DFT results

KSrCoH6 (P63mc); GGA-PBE; ΔH$_f$ -0.4 eV per atom
Hg$_3$IO (#2); r²SCAN+rVV10; ΔH$_f$ -0.3 eV per atom
H$_6$NaReZr (#160); r²SCAN; ΔH$_f$ -0.1 eV per atom
MoPoSe$_2$ (#187); r²SCAN+rVV10; ΔH$_f$ -0.5 eV per atom
α-eucryptite (LiAlSiO4) (R3); HSE; ΔH$_f$ -2.9 eV per atom; vs expt.: LiAlSiO4 (phase not stated): formation enthalpy -2124.2 kJ/mol (298 K)
indium sesquitelluride (#4); r²SCAN+rVV10; ΔH$_f$ -0.4 eV per atom; vs expt.: In2Te3 (β, F-43m): formation enthalpy -199 kJ/mol, or -0.412 eV/atom
CuGdOSe (#129); GGA-PBE; ΔH$_f$ -1.9 eV per atom
OPtTh (#141); r²SCAN; ΔH$_f$ -2.5 eV per atom
IIrTe (#11); optB88-vdW; ΔH$_f$ -0.2 eV per atom
FeO$_5$SiV (#15); r²SCAN+U; ΔH$_f$ -2.5 eV per atom
AlGaMn$_2$ (#139); r²SCAN; ΔH$_f$ -0.3 eV per atom
InAlSb2 (Ima2); GGA-PBE; ΔH$_f$ -0.1 eV per atom
CdNa$_4$O$_3$ (#44); r²SCAN; ΔH$_f$ -1.4 eV per atom
C$_2$Hf (#191); GGA-PBEsol; ΔH$_f$ 0.7 eV per atom
MgO$_2$Se$_2$Sm$_2$ (#137); GGA-PBE; ΔH$_f$ -2.5 eV per atom
filled skutterudite Os$_4$P$_{12}$Y; r²SCAN; ΔH$_f$ -0.7 eV per atom